r2SCAN predicts that Y₂ReO₅ (I4/m, no. 87) has a mean atoms-in-molecules (AIM) basin volume for Y of 12.3 Å^3, a mean atoms-in-molecules (AIM) basin volume for Re of 12.6 Å^3 and a mean atoms-in-molecules (AIM) basin volume for O of 13.5 Å^3.
r2SCAN+rVV10 gives Cs₂CdZrS₄ (Fddd, no. 70) a mean atoms-in-molecules (AIM) basin volume for Cs of 40.3 Å^3, a mean atoms-in-molecules (AIM) basin volume for Cd of 20.7 Å^3, a mean atoms-in-molecules (AIM) basin volume for Zr of 14.5 Å^3 and a mean atoms-in-molecules (AIM) basin volume for S of 37.9 Å^3.
r2SCAN gives ZrTiN (C2/m, no. 12) a mean atoms-in-molecules (AIM) basin volume for Zr of 18.0 Å^3, a mean atoms-in-molecules (AIM) basin volume for Ti of 13.2 Å^3 and a mean atoms-in-molecules (AIM) basin volume for N of 11.9 Å^3.
r2SCAN predicts that SrMgRhSn₂ (P4/nmm, no. 129) has a mean atoms-in-molecules (AIM) basin volume for Sr of 20.3 Å^3, a mean atoms-in-molecules (AIM) basin volume for Mg of 8.8 Å^3, a mean atoms-in-molecules (AIM) basin volume for Rh of 24.7 Å^3 and a mean atoms-in-molecules (AIM) basin volume for Sn of 35.3 Å^3.
r2SCAN gives La₂Ru (P4₂/mnm, no. 136) a mean atoms-in-molecules (AIM) basin volume for La of 30.5 Å^3 and a mean atoms-in-molecules (AIM) basin volume for Ru of 35.2 Å^3.
r2SCAN gives Ba2PdPt3In4 (P-4m2) a mean atoms-in-molecules (AIM) basin volume for Ba of 26.2 Å^3, a mean atoms-in-molecules (AIM) basin volume for Pd of 23.2 Å^3, a mean atoms-in-molecules (AIM) basin volume for Pt of 29.0 Å^3 and a mean atoms-in-molecules (AIM) basin volume for In of 20.8 Å^3.
r2SCAN gives Gd2Ni2Al (Immm) a mean atoms-in-molecules (AIM) basin volume for Gd of 18.7 Å^3, a mean atoms-in-molecules (AIM) basin volume for Ni of 20.6 Å^3 and a mean atoms-in-molecules (AIM) basin volume for Al of 16.0 Å^3.
r2SCAN gives rock-salt scandium monoarsenide (Fm3̄m, no. 225) a mean atoms-in-molecules (AIM) basin volume for Sc of 11.1 Å^3 and a mean atoms-in-molecules (AIM) basin volume for As of 30.0 Å^3.
r2SCAN predicts that Ba₄CaIr₃O₁₂ (C2/m, no. 12) has a mean atoms-in-molecules (AIM) basin volume for Ba of 23.2 Å^3, a mean atoms-in-molecules (AIM) basin volume for Ca of 10.6 Å^3, a mean atoms-in-molecules (AIM) basin volume for Ir of 11.2 Å^3 and a mean atoms-in-molecules (AIM) basin volume for O of 13.1 Å^3.
r2SCAN predicts that Fe₂NiCu (Pmmm, no. 47) has a mean atoms-in-molecules (AIM) basin volume for Fe of 11.0 Å^3, a mean atoms-in-molecules (AIM) basin volume for Ni of 11.9 Å^3 and a mean atoms-in-molecules (AIM) basin volume for Cu of 11.8 Å^3.
r2SCAN gives VMo5Rh6 (Immm) a mean atoms-in-molecules (AIM) basin volume for V of 9.7 Å^3, a mean atoms-in-molecules (AIM) basin volume for Mo of 13.5 Å^3 and a mean atoms-in-molecules (AIM) basin volume for Rh of 15.7 Å^3.
r2SCAN+U predicts that BaDy₂CuO₅ (Pnma, no. 62) has a mean atoms-in-molecules (AIM) basin volume for Ba of 22.6 Å^3, a mean atoms-in-molecules (AIM) basin volume for Dy of 12.9 Å^3, a mean atoms-in-molecules (AIM) basin volume for Cu of 9.7 Å^3 and a mean atoms-in-molecules (AIM) basin volume for O of 12.9 Å^3.
r2SCAN gives Mn₂₃B₃C₃ (R3m, no. 160) a mean atoms-in-molecules (AIM) basin volume for Mn of 11.1 Å^3, a mean atoms-in-molecules (AIM) basin volume for B of 9.6 Å^3 and a mean atoms-in-molecules (AIM) basin volume for C of 9.8 Å^3.
r2SCAN predicts that La₂MgPd₄Ge₃ (P4̄m2, no. 115) has a mean atoms-in-molecules (AIM) basin volume for La of 22.1 Å^3, a mean atoms-in-molecules (AIM) basin volume for Mg of 6.4 Å^3, a mean atoms-in-molecules (AIM) basin volume for Pd of 22.5 Å^3 and a mean atoms-in-molecules (AIM) basin volume for Ge of 19.0 Å^3.
r2SCAN gives LaY₃Al₈ (P3m1, no. 156) a mean atoms-in-molecules (AIM) basin volume for La of 23.2 Å^3, a mean atoms-in-molecules (AIM) basin volume for Y of 17.2 Å^3 and a mean atoms-in-molecules (AIM) basin volume for Al of 21.8 Å^3.
r2SCAN+U predicts that GeVF₄ (Pmn2₁, no. 31) has a mean atoms-in-molecules (AIM) basin volume for Ge of 16.6 Å^3, a mean atoms-in-molecules (AIM) basin volume for V of 11.3 Å^3 and a mean atoms-in-molecules (AIM) basin volume for F of 13.7 Å^3.
r2SCAN gives Fr₃Pb₂F₇ (I4/mmm, no. 139) a mean atoms-in-molecules (AIM) basin volume for Fr of 41.6 Å^3, a mean atoms-in-molecules (AIM) basin volume for Pb of 20.8 Å^3 and a mean atoms-in-molecules (AIM) basin volume for F of 17.7 Å^3.
r2SCAN gives La₃YRu₈P₈ (P4/mmm, no. 123) a mean atoms-in-molecules (AIM) basin volume for La of 21.6 Å^3, a mean atoms-in-molecules (AIM) basin volume for Y of 14.2 Å^3, a mean atoms-in-molecules (AIM) basin volume for Ru of 16.3 Å^3 and a mean atoms-in-molecules (AIM) basin volume for P of 17.0 Å^3.
r2SCAN predicts that MgIn3Sn3 (R-3) has a mean atoms-in-molecules (AIM) basin volume for Mg of 8.9 Å^3, a mean atoms-in-molecules (AIM) basin volume for In of 27.2 Å^3 and a mean atoms-in-molecules (AIM) basin volume for Sn of 30.2 Å^3.
r2SCAN gives TaVMo₆ (P4/mmm, no. 123) a mean atoms-in-molecules (AIM) basin volume for Ta of 14.8 Å^3, a mean atoms-in-molecules (AIM) basin volume for V of 11.0 Å^3 and a mean atoms-in-molecules (AIM) basin volume for Mo of 16.5 Å^3.
r2SCAN+rVV10 gives CsTlSnS₃ (P1̄, no. 2) a mean atoms-in-molecules (AIM) basin volume for Cs of 38.3 Å^3, a mean atoms-in-molecules (AIM) basin volume for Tl of 33.0 Å^3, a mean atoms-in-molecules (AIM) basin volume for Sn of 18.4 Å^3 and a mean atoms-in-molecules (AIM) basin volume for S of 34.4 Å^3.
r2SCAN gives 1:2 ordered perovskite barium calcium niobate a mean atoms-in-molecules (AIM) basin volume for Ba of 22.8 Å^3, a mean atoms-in-molecules (AIM) basin volume for Ca of 10.7 Å^3, a mean atoms-in-molecules (AIM) basin volume for Nb of 8.9 Å^3 and a mean atoms-in-molecules (AIM) basin volume for O of 13.8 Å^3.
r2SCAN gives Ta₂Ru₃Ga (P4/mmm, no. 123) a mean atoms-in-molecules (AIM) basin volume for Ta of 12.9 Å^3, a mean atoms-in-molecules (AIM) basin volume for Ru of 17.4 Å^3 and a mean atoms-in-molecules (AIM) basin volume for Ga of 11.9 Å^3.
r2SCAN+rVV10 gives Cs₂PtBr₃Cl (Amm2, no. 38) a mean atoms-in-molecules (AIM) basin volume for Cs of 37.9 Å^3, a mean atoms-in-molecules (AIM) basin volume for Pt of 28.6 Å^3, a mean atoms-in-molecules (AIM) basin volume for Br of 37.7 Å^3 and a mean atoms-in-molecules (AIM) basin volume for Cl of 31.2 Å^3.
r2SCAN+rVV10 gives Cu₂BeSiTe₄ (I4̄2m, no. 121) a mean atoms-in-molecules (AIM) basin volume for Cu of 16.3 Å^3, a mean atoms-in-molecules (AIM) basin volume for Be of 3.3 Å^3, a mean atoms-in-molecules (AIM) basin volume for Si of 17.4 Å^3 and a mean atoms-in-molecules (AIM) basin volume for Te of 36.2 Å^3.
r2SCAN gives SrAgP (I41md) a mean atoms-in-molecules (AIM) basin volume for Sr of 19.2 Å^3, a mean atoms-in-molecules (AIM) basin volume for Ag of 23.7 Å^3 and a mean atoms-in-molecules (AIM) basin volume for P of 28.1 Å^3.
r2SCAN predicts that Sr₂AuZn₂ (Amm2, no. 38) has a mean atoms-in-molecules (AIM) basin volume for Sr of 21.0 Å^3, a mean atoms-in-molecules (AIM) basin volume for Au of 32.8 Å^3 and a mean atoms-in-molecules (AIM) basin volume for Zn of 29.4 Å^3.
r2SCAN predicts that Cs₃HSe₂O₈ phase III has a mean atoms-in-molecules (AIM) basin volume for Cs of 35.4 Å^3, a mean atoms-in-molecules (AIM) basin volume for H of 1.2 Å^3, a mean atoms-in-molecules (AIM) basin volume for Se of 8.6 Å^3 and a mean atoms-in-molecules (AIM) basin volume for O of 18.2 Å^3.
r2SCAN predicts that BaSr₂RuO₅ (Immm, no. 71) has a mean atoms-in-molecules (AIM) basin volume for Ba of 24.0 Å^3, a mean atoms-in-molecules (AIM) basin volume for Sr of 16.6 Å^3, a mean atoms-in-molecules (AIM) basin volume for Ru of 10.4 Å^3 and a mean atoms-in-molecules (AIM) basin volume for O of 13.9 Å^3.
r2SCAN+U predicts that AgFeO3 (R-3) has a mean atoms-in-molecules (AIM) basin volume for Ag of 13.5 Å^3, a mean atoms-in-molecules (AIM) basin volume for Fe of 7.4 Å^3 and a mean atoms-in-molecules (AIM) basin volume for O of 11.9 Å^3.
r2SCAN+rVV10 gives Ca₃TeSe₂ (Immm, no. 71) a mean atoms-in-molecules (AIM) basin volume for Ca of 14.1 Å^3, a mean atoms-in-molecules (AIM) basin volume for Te of 45.9 Å^3 and a mean atoms-in-molecules (AIM) basin volume for Se of 39.4 Å^3.
r2SCAN+rVV10 gives InAlSb2 (R3m) a mean atoms-in-molecules (AIM) basin volume for In of 26.5 Å^3, a mean atoms-in-molecules (AIM) basin volume for Al of 11.1 Å^3 and a mean atoms-in-molecules (AIM) basin volume for Sb of 44.8 Å^3.